DFT results

SbBO4 in I41/a, no. 88 by DFT (r2SCAN) → net magnetic moment 0.00 μB/formula unit
Ti5TaC5 in C2/m, no. 12 by DFT (PBEsol) → net magnetic moment 0.00 μB/formula unit
KNa2CuO2 in I4/mmm, no. 139 by DFT (r2SCAN) → magnetic moment 0.00 μB/formula unit
Li2Fe2Si4O11 in P-1, no. 2 by r2SCAN+U → net magnetic moment per formula unit 8.00 μB
calcium molybdate in Ia-3d, no. 230 by r2SCAN+U → total spin moment 0.00 μB per formula unit
HfAuAl in F-43m, no. 216 by hybrid DFT (HSE06) → magnetic moment 0.00 μB per formula unit
LaGdCu2O2Te2 in P4mm, no. 99 by DFT (r2SCAN) → total spin moment per formula unit 0.00 μB
Sr2ScO3Cl in P4/nmm, no. 129 by r2SCAN+rVV10 → total spin moment per formula unit 0.00 μB